DFT results

Task: estimate the DFT (r2SCAN) result for tetragonal Mn<sub>2</sub>PtAl (I4/mmm, tetragonal).
Answer: density ρ 9.36 g cm⁻³, ΔE vs. competing phases 107 meV/atom, cohesive energy (E<sub>coh</sub>) 4.45 eV/atom and density of states at the Fermi level 0.39 per eV per atom

Q: What does DFT (r2SCAN) give for cubic NbWMo<sub>2</sub> (Fm-3m, cubic)?
A: The electron-phonon resistivity at 300 K is 5.1 micro-ohm cm.

Task: estimate the PET-OMAD, quasi-harmonic to first order (on a structure that the potential relaxed and DFT didn't) result for tetragonal CaPtAs (I4<sub>1</sub>md, tetragonal).
Answer: direction-averaged linear CTE at 300 K (MLIP) 15.8 ×10⁻⁶ K⁻¹, MLIP-predicted coefficient of thermal expansion α<sub>a</sub> at 300 K 7.1 ×10⁻⁶ K⁻¹, b-axis CTE at 300 K (ML potential) 7.1 ×10⁻⁶ K⁻¹ and thermal expansion coefficient along the c axis at 300 K from a machine-learned potential 33.2 ×10⁻⁶ K⁻¹

Q: What does DFT (r2SCAN) give for trigonal CsBePO<sub>4</sub> (P-3m1, trigonal)?
A: The density ρ is 4.01 g cm⁻³ and the cohesive energy (E<sub>coh</sub>) is 5.41 eV/atom.

Task: estimate the DFT (r2SCAN) result for monoclinic Ca<sub>3</sub>Cu<sub>4</sub>Si<sub>2</sub> (C2, monoclinic).
Answer: atomic volume 18.3 Å^3/atom

Q: What does DFT (r2SCAN) give for orthorhombic CaCuAl<sub>2</sub> (Cmcm, orthorhombic)?
A: The total magnetic moment per atom is 0.00 μ_B/atom.

Q: What does r²SCAN+U give for trigonal Li<sub>2</sub>ThCl<sub>6</sub> (P-31m, trigonal)?
A: The E<sub>form</sub> is -2.28 eV/atom.

In the lab, unstrained BaTiO3 (P4mm) shows a band gap of 3.4 eV.
Q: What does DFT (r2SCAN) give for rhombohedral BaTiO<sub>3</sub> (R3m, rhombohedral) (+4.5% shear strain between [0001] and [11-20])?
A: The theoretical band gap is 2.54 eV.